r²SCAN run on ScCo2Pt [I4/mmm] finished: unit cell volume = 115.1 Å³, number of formula units Z = 2
GGA-PBEsol run on La2Ta2O5Se2 [I4/mmm] finished: unit cell volume = 380.1 Å³, number of atoms in the cell = 22
HSE06+D3 run on TlAl7P8S32 [P2] finished: unit cell volume (Z = 1) = 1030 Å³
GGA-PBEsol run on Fe2CoPdNi4 [Pmmm] finished: conventional cell volume (Z = 1) = 89.63 Å³
GGA-PBEsol run on SnGe2SiS8 [P2] finished: conventional cell volume = 288.8 Å³, number of atoms in the cell = 12, volume per atom = 24.06 Å³
HSE run on Lu2CuAuSe4 [P3m1] finished: unit cell volume = 192.2 Å³, number of formula units Z = 1, volume per atom = 24.03 Å³
r²SCAN run on Sr2BeO3 [C2/c] finished: cell volume V (24 atoms) = 352.6 Å³
r²SCAN+D3(BJ) run on FrCsKLaI6 [F-43m] finished: cell volume (40 atoms) = 2120 Å³, volume per atom = 53.00 Å³
r²SCAN run on Ta [Fm-3m] finished: cell volume V (4 atoms) = 74.52 Å³
HSE run on Sr4GaSn11O16 [P1] finished: volume of the unit cell (Z = 2) = 1187 Å³, volume per atom = 18.55 Å³
r²SCAN+rVV10 run on ScTe2 [Immm] finished: unit cell volume (12 atoms) = 325.3 Å³, volume per atom = 27.11 Å³
r²SCAN+rVV10 run on ThZrCl8 [I-4m2] finished: volume of the conventional unit cell (20 atoms) = 496.0 Å³, volume per atom = 24.80 Å³
GGA-PBE run on rock-salt NaCl [Fm-3m] finished: conventional cell volume (8 atoms) = 184.8 Å³
LDA run on TiNiGe [Pnma] finished: unit-cell volume = 157.3 Å³, number of formula units Z = 4
r²SCAN+D3(BJ) run on S [Cmcm] finished: cell volume (8 atoms) = 190.0 Å³
PET-OMat-S (machine-learned potential) run on PtNi2Ga [I-4m2] finished: volume of the conventional unit cell (Z = 2) = 102.6 Å³